Formula	Space group	Method	Result
LaPtGe2	Cmcm	r²SCAN	plasma frequency along the a axis 5.1 eV; plasma frequency along the b axis 3.0 eV; c-axis plasma frequency 4.8 eV
rhombohedral nickel subselenide	R32	r²SCAN	plasma energy ħω_p 3.3 eV; rms electron speed at EF 0.37 ×10⁶ m/s; logarithmic moment ωln of the Eliashberg function 20 meV; ħω̄_2 23 meV; λ⟨ω²⟩ 79 meV²; phonon energy ħω where cumulative λ(ω) reaches λ/2 21 meV
TiRhSi	Pnma	r²SCAN	plasma energy ħω_p 2.7 eV; rms electron speed at EF 0.22 ×10⁶ m/s; DOS at EF summed over both spin channels 0.82 per eV per atom; Eliashberg coupling constant λ 0.72; electron-phonon coupling parameter for transport 0.74; λtr-weighted median phonon energy 19 meV
L12 Ni3Ge	-	r²SCAN	plasma energy ħω_p 1.9 eV; rms electron speed at EF 0.16 ×10⁶ m/s; DOS at EF summed over both spin channels 0.63 per eV per atom; Eliashberg coupling constant λ 0.12; electron-phonon coupling parameter for transport 0.15; λtr-weighted median phonon energy 20 meV
YScZn2Sn2	P6_3/mmc	PBEsol + SOC	plasma frequency along the a axis 2.9 eV; c-axis plasma frequency 2.3 eV
Zr5CuBi3	P6_3/mcm	r²SCAN	plasma energy ħω_p 2.8 eV; rms electron speed at EF 0.38 ×10⁶ m/s; DOS at EF summed over both spin channels 0.46 per eV per atom; Eliashberg coupling constant λ 0.32; electron-phonon coupling parameter for transport 0.37; λtr-weighted median phonon energy 13 meV
BaCd2	Imma	r²SCAN	plasma energy ħω_p 2.8 eV; rms electron speed at EF 0.41 ×10⁶ m/s; DOS at EF summed over both spin channels 0.57 per eV per atom; Eliashberg coupling constant λ 0.51; electron-phonon coupling parameter for transport 0.55; λtr-weighted median phonon energy 6.7 meV
Hf6Al2N	Fm-3m	PBEsol + SOC	plasma energy ħω_p 2.1 eV; rms electron speed at EF 0.20 ×10⁶ m/s; DOS at EF summed over both spin channels 0.83 per eV per atom; Eliashberg coupling constant λ 0.70; electron-phonon coupling parameter for transport 0.70; λtr-weighted median phonon energy 12 meV
BaIrIn2	Cmcm	PBEsol + SOC	plasma frequency along the a axis 3.9 eV; plasma frequency along the b axis 2.4 eV; c-axis plasma frequency 3.0 eV
Sr2Pd4Ga3Al	P-4m2	r²SCAN	plasma frequency along the a axis 5.4 eV; c-axis plasma frequency 3.8 eV
LiCaPb	P-6m2	r²SCAN	plasma energy ħω_p 2.6 eV; rms electron speed at EF 0.46 ×10⁶ m/s; logarithmic moment ωln of the Eliashberg function 11 meV; ħω̄_2 18 meV; λ⟨ω²⟩ 95 meV²; phonon energy ħω where cumulative λ(ω) reaches λ/2 8.8 meV
ZrAuGa	P-6m2	r²SCAN	plasma energy ħω_p 2.3 eV; rms electron speed at EF 0.30 ×10⁶ m/s; DOS at EF summed over both spin channels 0.39 per eV per atom; Eliashberg coupling constant λ 0.32; electron-phonon coupling parameter for transport 0.29; λtr-weighted median phonon energy 12 meV